Simulation summary

Li2MgSi [F-43m] | WC | volume of the unit cell (16 atoms): 257.5 Å³
tetragonal Cs2CuBiBr6 [P4/mmm] | PET-OMAD-S (machine-learned potential) | unit cell volume (10 atoms): 337.2 Å³
cubic silver oxide [Pn-3m] | DFT (PBEsol) | unit-cell volume (6 atoms): 104.0 Å³
LuRu3B2 [P6/mmm] | DFT (PBEsol) | volume of the conventional unit cell: 75.96 Å³ | number of formula units Z: 1
monoclinic Sr2CdSnCl8 [P2/m] | r²SCAN+rVV10 | unit-cell volume: 352.8 Å³ | number of formula units Z: 1
monoclinic sodium hexatitanate (Na2Ti6O13) [C2/m] | DFT (r2SCAN) | cell volume V (Z = 2): 511.1 Å³
BeP2 [I41/amd] | DFT (r2SCAN) | unit cell volume: 187.9 Å³ | number of formula units Z: 4 | volume per atom: 15.66 Å³
MgZnSnGeO6 [R3] | DFT-LDA | conventional cell volume (hexagonal axes): 308.0 Å³ | number of atoms in the cell: 30
gahnite (zinc aluminate) | DFT (PBEsol) | unit cell volume (Z = 8): 529.8 Å³
Al3BP4 [Pmm2] | DFT-LDA | cell volume: 140.7 Å³ | number of atoms in the cell: 8
orthorhombic HfSbTe [Immm] | r²SCAN+rVV10 | conventional cell volume (12 atoms): 301.0 Å³
monoclinic Mg2Ga2Al3 [C2/m] | DFT (PBEsol) | unit cell volume (Z = 2): 254.3 Å³
tetragonal Pt5Pd [P4/mmm] | hybrid DFT (HSE06) | conventional cell volume (Z = 1): 90.40 Å³
rhombohedral RbAu3Si [R3m] | DFT (r2SCAN) | volume of the conventional unit cell (hexagonal axes, 15 atoms): 351.6 Å³
rhombohedral Ba6V3SbO16 [R3m] | DFT (r2SCAN) | unit cell volume (hexagonal axes, 78 atoms): 1272 Å³
hexagonal SnHg2F6 [P-62m] | SevenNet-0 (machine-learned potential) | unit cell volume (9 atoms): 153.0 Å³ | volume per atom: 17.00 Å³
tetragonal indium vanadate (InVO4) [I41/amd] | DFT (PBE) | unit cell volume (Z = 4): 308.3 Å³
tetragonal praseodymium oxybromide (PrOBr) [P4/nmm] | r²SCAN+rVV10 | conventional cell volume (6 atoms): 124.2 Å³
Am2BrF4 [R-3m] | DFT (r2SCAN) | unit cell volume (hexagonal axes): 363.1 Å³ | number of atoms in the cell: 21
cubic ZrTaMo2 [Fm-3m] | DFT (PBEsol) | unit cell volume: 272.9 Å³ | number of atoms in the cell: 16
cubic Y3URu4 [I-43m] | DFT (PBE) | unit-cell volume: 313.3 Å³ | number of formula units Z: 2
monoclinic NaLiNb2Br12 [Pc] | r²SCAN+rVV10 | cell volume V: 920.8 Å³ | number of formula units Z: 2
GaBiS3 [P21/m] | DFT (PBEsol) | volume of the conventional unit cell: 233.4 Å³ | number of formula units Z: 2
rhombohedral In4GaAsSb4 [R3m] | DFT (PBEsol) | volume of the unit cell (hexagonal axes, 30 atoms): 963.2 Å³ | volume per atom: 32.11 Å³
CsAg3SeS [P3m1] | r²SCAN+rVV10 | volume of the conventional unit cell: 180.9 Å³ | number of atoms in the cell: 6
triclinic niobium pentoxide (Nb2O5) [P-1] | rev-vdW-DF2 | unit cell volume: 92.94 Å³ | number of atoms in the cell: 7
CaTiO3 [R-3] | DFT (r2SCAN) | volume of the conventional unit cell (hexagonal axes): 363.0 Å³ | number of atoms in the cell: 30
trigonal GaInNAs [P3m1] | PET-MAD-S 1.6 (machine-learned potential) | unit cell volume (Z = 1): 75.84 Å³ | volume per atom: 18.96 Å³
Cu3Sn [P63/mmc] | DFT (PBEsol) | unit-cell volume: 110.8 Å³ | number of formula units Z: 2 | volume per atom: 13.85 Å³
cubic TaRuBi [F-43m] | SCAN+rVV10 | unit cell volume: 239.9 Å³ | number of formula units Z: 4 | volume per atom: 19.99 Å³
monoclinic GaInN2 [C2/m] | PET-OMAD-S+D3(BJ) (machine-learned potential) | unit cell volume: 86.16 Å³ | number of formula units Z: 2
tetragonal NiCu5Zn2 [I4/mmm] | DFT (r2SCAN) | unit-cell volume (16 atoms): 187.2 Å³ | volume per atom: 11.70 Å³